{"formula": "Os2La5O12", "sg": "C2/m, monoclinic", "xc": "r2SCAN shifted to the HSE06 gap", "refractive index along the b axis at 589 nm": 1.26, "refractive index n in the crystallographic c direction at λ = 589 nm": 2.10, "refractive index at 589 nm normal to the bc plane": 2.39}
{"formula": "ZnBiCsTe3", "sg": "Cmcm, orthorhombic", "xc": "r2SCAN+rVV10 shifted to the HSE06 gap", "n (E ∥ a, λ = 589 nm)": 4.03, "refractive index along the b axis at 589 nm": 3.32, "refractive index n in the crystallographic c direction at λ = 589 nm": 3.54}
{"formula": "Cs2TeO2F4", "sg": "C2/m", "xc": "r2SCAN shifted to the HSE06 gap", "refractive index n for 589 nm light polarised at 28° to the c axis": 1.56, "refractive index along the b axis at 589 nm": 1.58, "index of refraction at 31° to the a-axis for a wavelength of 589 nm": 1.66}
{"formula": "KIn4Br5", "sg": "I4/m", "xc": "r2SCAN+rVV10 shifted to the HSE06 gap", "ordinary-ray index of refraction at a wavelength of 589 nm": 2.54, "refractive index n in the crystallographic c direction at λ = 589 nm": 2.68}
{"formula": "SnCsI3", "sg": "P4/mbm, tetragonal", "xc": "r2SCAN+rVV10 shifted to the HSE06 gap", "ordinary-ray index of refraction at a wavelength of 589 nm": 3.07, "refractive index n in the crystallographic c direction at λ = 589 nm": 3.09}
{"formula": "PbCu2SiS4", "sg": "P3221", "xc": "r2SCAN shifted to the HSE06 gap", "ordinary-ray index of refraction at a wavelength of 589 nm": 2.93, "refractive index n in the crystallographic c direction at λ = 589 nm": 2.99}
{"formula": "ZrZnBa2Te5", "sg": "Cmc21, orthorhombic", "xc": "r2SCAN+rVV10 shifted to the HSE06 gap", "n (E ∥ a, λ = 589 nm)": 4.02, "refractive index along the b axis at 589 nm": 4.29, "refractive index n in the crystallographic c direction at λ = 589 nm": 3.70}
{"formula": "Sb2O5", "sg": "C2/c", "xc": "r2SCAN shifted to the HSE06 gap", "index of refraction at 23° to the a-axis for a wavelength of 589 nm": 2.10, "refractive index along the b axis at 589 nm": 2.13, "refractive index n for 589 nm light polarised at 37° to the c axis": 2.18, "expt.": "refractive index = 2 (at 589 nm)"}
{"formula": "HgInSI", "sg": "P3m1", "xc": "r2SCAN+rVV10 shifted to the HSE06 gap", "ordinary-ray index of refraction at a wavelength of 589 nm": 2.71, "refractive index n in the crystallographic c direction at λ = 589 nm": 3.15}
{"formula": "Cs2C3HO3N3·2H2O", "sg": "Imm2, orthorhombic", "xc": "r2SCAN shifted to the HSE06 gap", "n (E ∥ a, λ = 589 nm)": 1.49, "refractive index along the b axis at 589 nm": 1.67, "refractive index n in the crystallographic c direction at λ = 589 nm": 1.70}
{"formula": "InCa2LiO4", "sg": "P2/m, monoclinic", "xc": "r2SCAN shifted to the HSE06 gap", "index of refraction at 45° to the a-axis for a wavelength of 589 nm": 1.90, "refractive index along the b axis at 589 nm": 1.92, "refractive index n for 589 nm light polarised at 27° to the c axis": 1.94}
{"formula": "2H beta-GaSe", "xc": "r2SCAN+rVV10 shifted to the HSE06 gap", "ordinary-ray index of refraction at a wavelength of 589 nm": 2.88, "refractive index n in the crystallographic c direction at λ = 589 nm": 2.92, "expt.": "GaSe (phase not stated): refractive index = 2.81 (single crystal, at 3391.3 nm, in the basal plane), refractive index = 2.44 (single crystal, at 10600 nm, along c, 293 K)"}
{"formula": "UBaSi2O8", "sg": "Cmcm, orthorhombic", "xc": "r2SCAN shifted to the HSE06 gap", "n (E ∥ a, λ = 589 nm)": 1.72, "refractive index along the b axis at 589 nm": 1.81, "refractive index n in the crystallographic c direction at λ = 589 nm": 1.72}
{"formula": "Pu3CeK4O12", "sg": "P-1, triclinic", "xc": "r2SCAN shifted to the HSE06 gap", "refractive index n for 589 nm light polarised at 49° to the c axis": 2.24, "589 nm refractive index along an indicatrix axis inclined at 47° to b": 2.28, "index of refraction at 53° to the a-axis for a wavelength of 589 nm": 2.43}
{"formula": "C24H18Cl4Mn2N12", "sg": "P-1, triclinic", "xc": "r2SCAN+rVV10 shifted to the HSE06 gap", "index of refraction at 21° to the a-axis for a wavelength of 589 nm": 1.73, "refractive index n for 589 nm light polarised at 54° to the c axis": 1.88, "589 nm refractive index along an indicatrix axis inclined at 37° to b": 1.98}
{"formula": "CdHg2MgTe4", "sg": "I-42m, tetragonal", "xc": "r2SCAN+rVV10 shifted to the HSE06 gap", "ordinary-ray index of refraction at a wavelength of 589 nm": 3.33, "refractive index n in the crystallographic c direction at λ = 589 nm": 3.30}